Simulation summary

Q: What does DFT (r2SCAN) give for antifluorite magnesium plumbide (Mg2Pb)?
A: The 50 K vibrational entropy is 16.2 J/(mol K), the 100 K vibrational entropy is 42.3 J/(mol K), the 200 K vibrational entropy is 83.7 J/(mol K), the 298 K vibrational entropy is 111.3 J/(mol K), the 600 K vibrational entropy is 162.0 J/(mol K) and the 1000 K vibrational entropy is 200.1 J/(mol K).
Experiment gives Mg2Pb (Fm-3m) a standard entropy of 119.3 J/(mol K) (298 K).